At the r2SCAN meta-GGA level, TiRh2Ag2S6 in No. 12 shows an electron DOS effective mass of 2.1 m0, an effective density of states for electrons at T = 300 K of 7.5e+19 cm^-3, an energy separation to the next conduction band of 0.27 eV, a hole eff. mass of 0.95 m0, a valence band DOS mass of 1.8 m0 and a N_v at 300 K of 5.9e+19 cm^-3.
At the r2SCAN meta-GGA level, AlAuHoLi in No. 216 shows an electron DOS effective mass of 1.9 m0, an effective density of states for electrons at T = 300 K of 6.7e+19 cm^-3, an energy separation to the next conduction band of 2.07 eV, a hole eff. mass of 0.34 m0, a valence band DOS mass of 1.9 m0 and a N_v at 300 K of 6.4e+19 cm^-3.